Crystal	Symmetry	System	Method	Remark	Result
C₄H₁₄Al₂N₂O₁₀P₂	P2₁/c	-	r²SCAN+rVV10 shifted to the HSE06 gap	-	direct absorption onset at α = 1 μm⁻¹ 7.82 eV; computed absorption onset relative to the band gap 0.67 eV; direct absorption onset at α = 10 μm⁻¹ 8.81 eV; α_dir(589 nm) 0.00 per μm; theoretical maximum power conversion efficiency of a 0.5 μm thick solar cell from direct absorption 0.0 %
La₄Ru₃C₅	C2/m	-	r²SCAN	-	small-sphere absorption in water over the 400–700 nm range 17 μm²/μm³; small-sphere absorption in water over the 700–1350 nm range 6.4 μm²/μm³
C₁₄H₂₈CoN₂O₁₂ (100) surface	P-1	H termination above C, from the bulk band edges	r²SCAN+U+rVV10	-	surface ionization potential 5.5 eV
Sc₃GaO₆	R-3	point defect Ga_Sc, in the growth regime where the defect forms most readily	r²SCAN with HSE06 band edges	further charges may be stable	E_form (EF at midgap) 0.47 eV